Computed values

1. O'3-sodium nickel oxide: DFT (PBE) unit-cell volume 81.93 Å³, number of atoms in the cell 8, volume per atom 10.24 Å³